Computed values

According to r²SCAN, Zr₂NbH₆ (I4/mmm) has a bulk modulus B of 153 GPa.

At the r²SCAN level, Ca₂MgCu₃ (R-3m) shows a bulk modulus B of 54 GPa.

According to GGA-PBEsol, Pt₃Au₂ (R-3m) has a bulk modulus B of 239 GPa.

At the PET-OMat-S (machine-learned potential) level, SrMgAl₄ (P6/mmm) (with the lattice vectors of SrMgGa₄) shows a bulk modulus B of 55 GPa.